Computed values

| Compound | Space group | Method | Result |
|---|---|---|---|
| SnK2Te5 | I4/mcm | r²SCAN | conventional cell volume 1146 Å³; number of atoms in the cell 32 |
| Al5RhTa | P4/mmm | GGA-PBEsol | conventional cell volume 111.9 Å³; number of formula units Z 1; volume per atom 15.98 Å³ |
| PtMoTiHf | P4mm | TM | conventional cell volume (4 atoms) 66.59 Å³ |
| GeTe | P213 | r²SCAN | conventional cell volume (64 atoms) 1761 Å³ |
| TiCdB | P63/mmc | r²SCAN | conventional cell volume 169.0 Å³; number of atoms in the cell 12; volume per atom 14.08 Å³ |
| LaI3 | Cmcm | rVV10 | conventional cell volume 631.4 Å³; number of formula units Z 4; volume per atom 39.46 Å³ |
| Li3SbS4 | P-43m | HSE | conventional cell volume (8 atoms) 173.2 Å³ |
| delta-CsPbI3 | Pnma | vdW-DF3-opt2 | conventional cell volume 879.2 Å³; number of atoms in the cell 20; volume per atom 43.96 Å³ |
| Sr11Eu3Sn3As12 | R3 | PBE+U | conventional cell volume (hexagonal axes) 2620 Å³; number of formula units Z 3 |
| NbTa2CN2 | Pm | GGA-PBE | conventional cell volume (Z = 1) 70.80 Å³ |
| Al2In2NP3 | P3m1 | r²SCAN | conventional cell volume (8 atoms) 162.8 Å³ |
| Mn4NiN5 | I4/m | r²SCAN | conventional cell volume (Z = 2) 180.8 Å³ |
| perovskite YTiO3 | Pnma | optB86b-vdW | conventional cell volume (20 atoms) 228.4 Å³ |
| Nb4Ta | I4/m | GGA-PBEsol | conventional cell volume 175.4 Å³; number of atoms in the cell 10 |
| Hf3InN | Pm-3m | vdW-DF-cx | conventional cell volume (5 atoms) 87.51 Å³ |
| SnCd4SiO8 | I-4 | MACE-MPA-0 (machine-learned potential) | conventional cell volume 428.8 Å³; number of formula units Z 2 |